Formula, Symmetry, Functional, Remark, Enthalpy of mixing ΔH_mix from the Fm-3m end members LaP and ScP [meV per atom]
LaSc3P4, Pm-3m, WC, doubtful: it includes the strain energy of another functional's geometry, 160.5